First-principles data

1. K2CaZnAs2 in Ibam: r2SCAN+rVV10 zz component of the As electric-field-gradient tensor in its principal axis system -12.4 ×10²¹ V/m², quadrupole asymmetry parameter for arsenic 0.41, modulus of the arsenic nuclear quadrupole coupling e²Qq/h 92.9 MHz, frequency of the uppermost As NQR line 47.7 MHz
2. K₃Pu₂S₆Ti in C2/m, no. 12: r2SCAN meta-GGA μ_0M 0.42 T